Simulation summary

Cu6Zn3Sn3Se4S8 [Cm] was studied in r²SCAN, where its tin 5p occupation number per atom equals 2.0, its selenium 4p occupation number per atom equals 4.8, its selenium 4p band centre (filled states only, valence band top at zero) equals -3.71 eV, its sulfur 3p occupation number per atom equals 4.9 and its sulfur 3p band centre (filled states only, valence band top at zero) equals -4.27 eV. Li8CeO6 [R-3, No. 148] was studied in r²SCAN, where its cerium 5d occupation number per atom equals 1.6, its cerium 5d band centre (filled states only, valence band top at zero) equals -2.21 eV, its cerium 4f occupation number per atom equals 0.9, its cerium 4f band centre (filled states only, valence band top at zero) equals -0.75 eV, its oxygen 2p occupation number per atom equals 5.2 and its oxygen 2p band centre (filled states only, valence band top at zero) equals -1.24 eV. Tl2LaAcSe4 [P2/m, No. 10] was studied in r²SCAN+rVV10, where its thallium 6s occupation number per atom equals 1.9, its thallium 6s band centre (filled states only, valence band top at zero) equals -4.43 eV, its thallium 6p occupation number per atom equals 0.9, its lanthanum 5d occupation number per atom equals 1.7, its lanthanum 4f occupation number per atom equals 0.2 and its lanthanum 4f band centre (filled states only, valence band top at zero) equals -1.47 eV. CaBr4 [P-1, No. 2] was studied in r²SCAN+rVV10, where its bromine 4p occupation number per atom equals 5.4 and its bromine 4p band centre (filled states only, valence band top at zero) equals -1.73 eV.